Calculated properties

| Formula | Space group | Case | Theory | Remark | Result |
|---|---|---|---|---|---|
| Pd₇Fe | Fm-3m, #225 | neutral palladium vacancy (next to 12 Pd), 32-site supercell | HSE12s | - | density of states N(E) averaged over approximately EF ± 0.4 eV 0.442 states/eV per atom; spin polarisation in the vicinity of the Fermi level -63.08 %; total spin magnetic moment of the cell 24.37 Bohr magnetons; largest local spin magnetic moment μ_spin 4.014 Bohr magnetons |
| Ag₃CrSe₄ | P-43m, #215 | - | LDA | - | net magnetic moment μ 0.00 μ_B/atom |
| MgKBO₃ | P2₁3, #198 | T/K = 600 | r²SCAN | - | cubic anharmonic force as a percentage of the harmonic force at classical thermal displacements 20; percentage of the inverse lifetime of heat-carrying phonons due to four-phonon collisions 18; Wigner coherence term as a percentage of total κL 38 |
| a-Si₀.₆₈Mg₀.₃₂O₁.₂₆₄N₀.₂₇₇ | - | - | HSE06 | a learned potential made the glass | calculated band gap including tail states 4.629 eV |
| ordered MoTe₁.₅Se₀.₅ | P-6m2, #187 | - | r2SCAN+rVV10 | - | B/G ratio 1.36; speed of sound (longitudinal) 3.35 km/s; S-wave velocity VS 2.04 km/s; average elastic wave velocity vm 2.25 km/s; θD 231 K; minimum phonon thermal conductivity 0.49 W m⁻¹ K⁻¹ |
| Ga₂Ca₂O₅ | Ima2, #46 | (001) in-plane biaxial strain of -1% | evGW0@r2SCAN | - | calculated lowest direct bandgap 4.712 eV |
| GaCuTiSc | P4mm, #99 | - | HSE12 | - | average volume per atom 16.4 Å^3/atom |
| CdCs₂Br₄ | P2₁/c, #14 | - | r2SCAN+rVV10 | - | ⟨q_Bader⟩(Cs) 0.86 e; ⟨q_Bader⟩(Cd) 0.98 e; ⟨q_Bader⟩(Br) -0.67 e |
| GeTaS₄ | P2/m, #10 | - | r2SCAN+rVV10 | - | density 4.97 g/cm^3; energy relative to the most stable decomposition products 24 meV per atom; E_coh 4.90 eV/atom; total DOS at the Fermi energy 0.10 per eV per atom |
| ordered In₀.₇₅Ga₀.₂₅Sb | P-43m, #215 | XPS In 3d5/2 signal | HSE06 | - | BE relative to the VBM 441.51 eV |
| Zn₅Ag | Cmmm, #65 | - | SCAN+rVV10 | - | density of states N(E) averaged over approximately EF ± 0.2 eV 0.273 states/eV per atom |
| Au₂AgY₃ | P4/mmm, #123 | - | r²SCAN | - | density of electronic states at εF 0.53 per eV per atom |
| B₆AsP₃Sb₂ | P1, #1 | - | r2SCAN+D3(BJ)-ATM | doubtful | ⟨ε∞⟩ 9.870; polarization-averaged long-wavelength refractive index 3.142 |
| Fe2Al | P-3m1 | (0001) surface, 10.2 Å film | HSE06 | - | net magnetic moment μ 1.78 μ_B/atom |
| Ag2PdSn | F-43m | - | r²SCAN | - | interband part of Im ε(ω) at a photon energy of 0.5 eV 82; interband part of Im ε(ω) at a photon energy of 0.75 eV 21; interband part of Im ε(ω) at a photon energy of 1 eV 8.0; interband part of Im ε(ω) at a photon energy of 1.25 eV 4.3; interband part of Im ε(ω) at a photon energy of 1.5 eV 2.7; interband part of Im ε(ω) at a photon energy of 2 eV 1.3 |
| D019 Ir₃Mo | - | molybdenum-site antimony, sublattice concentration 1/6 | PBEsol | - | ΔE_sub 1.95 eV |